{"formula": "Cs2AgInBr6 (cesium silver indium bromide)", "sg": "P4/mmm, no. 123", "xc": "HSEsol", "net moment per formula unit [μB]": 0.00}
{"formula": "Cd2GeO4", "sg": "Pnma", "xc": "HSE06", "net moment per formula unit [μB]": 0.00}
{"formula": "RuNi2", "sg": "Fm-3m, no. 225", "xc": "GGA-PBE", "remark": "another spin order may be lower", "net moment per formula unit [μB]": 3.26}
{"formula": "LiCe2O3H", "sg": "Immm, no. 71", "xc": "HSE06", "remark": "other calculations of this phase find no net moment", "net moment per formula unit [μB]": 2.00}
{"formula": "Rb2VF2Cl4", "sg": "C2/m, no. 12", "xc": "HSEsol", "remark": "other calculations of this phase find no net moment", "net moment per formula unit [μB]": 1.00}
{"formula": "Mn4VFeGe2N2", "sg": "I422, no. 97", "xc": "TASK", "remark": "doubtful; another spin order may be lower", "net moment per formula unit [μB]": 12.60}
{"formula": "Mg2ScCr3S8", "sg": "R-3m", "xc": "r²SCAN", "net moment per formula unit [μB]": 0.00}
{"formula": "K3Sr2RhO6", "sg": "C2/m, no. 12", "xc": "r²SCAN", "net moment per formula unit [μB]": 0.00}
{"formula": "Ti2FeN", "sg": "P63/mmc", "xc": "LDA", "net moment per formula unit [μB]": 0.00}
{"formula": "CdSnSe2", "sg": "Cmc21", "xc": "r²SCAN", "net moment per formula unit [μB]": 0.00}
{"formula": "CoGa2S4 (cobalt thiogallate)", "sg": "I-42m, no. 121", "xc": "r²SCAN", "net moment per formula unit [μB]": 0.00}
{"formula": "Ca5O4S", "sg": "R-3m", "xc": "r²SCAN", "net moment per formula unit [μB]": 0.00}